Calculated properties

We ran PBEsol+DMFT at 600 K with a fixed double counting on LiNi8Si2 in Immm (double counting: fixed, bands: pbesol, kelvin: 600) and found that its magnetic-ion share of the DMFT DOS at the gap edge where that share is smaller (0 if gapless or if a wide band sets the gap) is 0.00 %.
When Np₂RbSbS₈ in Cm, monoclinic is calculated with DFT-HSE06, the theoretical lowest direct bandgap is 1.94 eV.